First-principles data

LaAgW<sub>2</sub>O<sub>8</sub> (silver lanthanum double tungstate) (P-1, triclinic) | DFT (r2SCAN) | stiffness matrix element C<sub>11</sub>: 167 GPa | stiffness matrix element C<sub>12</sub>: 48.9 GPa | stiffness matrix element C<sub>13</sub>: 97.5 GPa | stiffness matrix element C<sub>22</sub>: 94.0 GPa | stiffness matrix element C<sub>23</sub>: 56.3 GPa | stiffness matrix element C<sub>33</sub>: 207 GPa